| formula | space group | case | theory | remark | result | experiment |
|---|---|---|---|---|---|---|
| BaSr$_8$Ca$_4$ | - | slab model of the (100) surface, ~7 Å thick, indexed on the ordered crystal's axes, outermost Ca replaced by Eu | HISS | - | work function 2.57 eV | - |
| Ir$_4$InSn$_6$ | I$\bar{4}$2m, #121 | - | r2SCAN | - | bare Drude plasma energy 3.05 eV; minimum Drude plasma frequency over polarization directions 1.82 eV; lowest plasmon energy 16.20 eV; fraction of incident sunlight absorbed by an opaque specimen 53 %; daylight transmittance of a 10 nm film 29 %; energy width ΔE of the hyperbolic window 0.00 eV | - |
| Ho$_2$O$_2$Se | P$\bar{3}$m1, #164 | - | r2SCAN | - | root-mean-square displacement of Ho along one axis at 298 K 0.063 angstrom; root-mean-square displacement of O along one axis at 298 K 0.074 angstrom; root-mean-square displacement of Se along one axis at 298 K 0.071 angstrom | - |
| NbAu$_2$ on a gallium arsenide (001) substrate | - | - | r2SCAN with HSE06 band edges | this method failed its lab check | n-type Schottky barrier height 0.71 eV; p-type Schottky barrier height 0.52 eV | - |
| COS | R3m, #160 | - | r2SCAN+rVV10 | - | electric field gradient V$_{zz}$ at C -3.91 ×10²¹ V/m²; electric field gradient asymmetry η at the carbon nucleus 0.00; electric field gradient V$_{zz}$ at O 3.44 ×10²¹ V/m²; electric field gradient asymmetry η at the oxygen nucleus 0.00; absolute value of eQV_zz/h at the oxygen nucleus 2.13 MHz; position of the highest-frequency peak in the oxygen NQR spectrum 0.639 MHz | - |
| zinc-blende AlN | - | nitrogen self-interstitial | r2SCAN with HSE06 band edges | further charges may be stable | E$_c$ − ε(0/−) 1.37 eV | - |
| ZnF$_3$ | R$\bar{3}$c, #167 | - | r2SCAN | - | mean Bader effective charge Q$_B$ of Zn 1.76 e; mean Bader effective charge Q$_B$ of F -0.59 e | - |
| Ga$_2$AlN$_3$ | Imm2, #44 | oxygen incorporated on the nitrogen sublattice, Wyckoff position 4d (0, 0.16, 0.76) | r2SCAN with HSE06 band edges | - | ε(+/0) − E$_v$ 3.73 eV; E$_c$ − ε(+/0) 0.04 eV | - |
| MgCdSe$_2$ | I$\bar{4}$2d, #122 | - | r2SCAN | - | powder SHG coefficient 10.7 pm/V; largest nonlinear optical coefficient d with fundamental and second harmonic polarised in the same direction 14.7 pm/V; Miller coefficient 0.151 pm/V | - |
| La$_4$Ni$_2$HfTiO$_{12}$ | P$\bar{1}$, #2 | - | r2SCAN+U, with HSE06's ε∞ | - | maximum phonon frequency ω$_{max}$ at Γ (with NAC) 784 cm^-1 | - |
| LiMn$_5$Cl$_{12}$ | C2/m, #12 | - | r2SCAN+U+rVV10 | - | electron occupation of the 3d subshell per manganese atom 5.2; occupied Mn 3d band center relative to the valence band maximum -3.19 eV; electron occupation of the 3p subshell per chlorine atom 5.6; occupied Cl 3p band center relative to the valence band maximum -2.70 eV | - |
| Cs$_4$CaZn$_3$F$_{12}$ | R$\bar{3}$m, #166 | - | r2SCAN | - | NN Zn–F separation 2.01 angstrom; NN Ca–F separation 2.27 angstrom; NN Cs–F separation 3.04 angstrom | - |
| ScCrRh$_4$Al$_2$ | P4/mmm, #123 | - | r2SCAN | - | highest spin moment in any atom-centred sphere 2.94 μ_B | - |
| Zr$_2$IrZn$_{16}$ | R3m, #160 | - | r2SCAN | - | ε$_2$^inter(0.5 eV) 104; ε$_2$^inter(0.75 eV) 65; ε$_2$^inter(1 eV) 44; ε$_2$^inter(1.25 eV) 33; ε$_2$^inter(1.5 eV) 24; ε$_2$^inter(2 eV) 21 | - |
| K$_2$ZrO$_3$ | Pnma, #62 | - | r2SCAN | - | G 25.0 GPa; elastic modulus 64.4 GPa; Poisson's coefficient ν 0.29; calculated density 3.38 g/cm^3; inverse volume compressibility 48.8 GPa; universal anisotropy index (5G_V/G$_R$ + K$_V$/K$_R$ − 6) 1.2 | density 3.3 g/cm³ (single crystal, X-ray density, X-ray diffraction) |
| CaNiAlSi2 | I-4m2 | - | r2SCAN | metallic, and in good metals electrons carry most of the heat | ratio of bulk modulus to shear modulus 1.54; longitudinal acoustic velocity 7.18 km/s; transverse acoustic velocity 4.23 km/s; v$_m$ 4.69 km/s; θ$_D$ 550 K; κ$_{ph}$,min 1.3 W/m·K | - |
| CaPd$_4$Zn$_2$In | R$\bar{3}$m, #166 | - | r2SCAN | - | electric field gradient V$_{zz}$ at Ca 0.15 ×10²¹ V/m²; electric field gradient asymmetry η at the calcium nucleus 0.00; absolute value of eQV_zz/h at the calcium nucleus 0.147 MHz; position of the highest-frequency peak in the calcium NQR spectrum 0.032 MHz; electric field gradient V$_{zz}$ at Zn 0.42 ×10²¹ V/m²; electric field gradient asymmetry η at the zinc nucleus 0.00 | - |
| GaAl$_3$N$_2$P$_2$ | P3m1, #156 | - | PBEsol | - | elastic tensor component C$_{44}$ 42.66 GPa; Poisson's ratio ν$_H$ in the Hill approximation 0.303; empirical Vickers hardness estimate 7.826 GPa; isotropic aggregate V$_P$ 7.484 km/s; polycrystalline transverse sound velocity 3.980 km/s; elastic Debye temperature θ$_D$ 533.7 K | - |
| cubic BAs | F-43m | +1% biaxial strain in the (110) plane | DD-r2SCANH | - | computed bandgap 1.79 eV | unstrained BAs (zincblende, F-43m): band gap 1.82 eV |
| CsMgPdCl$_6$ | C2, #5 | - | r2SCAN+rVV10 | - | hull distance 77 meV atom⁻¹; crystal binding energy relative to isolated atoms 3.21 eV per atom; calculated density 2.93 g/cm^3 | - |
| Ca$_3$Fe$_2$Re$_2$O$_{12}$ | P1, #1 | - | r2SCAN+U | - | density-of-states mass of conduction electrons 6.4 m_0; conduction-band effective DOS at 300 K 4.1e+20 cm⁻³; E(next same-spin CB) − E(lowest CB) 0.02 eV; valence-band hole effective mass 8.4 m_0; density-of-states mass m$_d$* for holes 9.3 m_0; effective density of states at the valence band edge at 300 K 7.1e+20 cm⁻³ | - |
| LaNi$_4$Ir | Cmmm, #65 | - | r2SCAN | - | G 69.9 GPa; elastic modulus 183 GPa; Poisson's coefficient ν 0.31; calculated density 10.6 g/cm^3; inverse volume compressibility 159 GPa; universal anisotropy index (5G_V/G$_R$ + K$_V$/K$_R$ − 6) 0.17 | - |
| FePd2Se2 | Ibam | neutral Fe vacancy, Fe-rich | r2SCAN | - | defect formation enthalpy ΔH$_f$ 0.56 eV | - |
| amorphous Al2SiO5 | - | In on Al's site | HSE06 | this method missed its lab check; a learned potential made the glass; HSE06 spreads holes too much in silica; only 2 of 6 sites gave a value | σ[ε$_{vert}$(+1→0) − E$_{VBM}$] over sites 0.36 eV | - |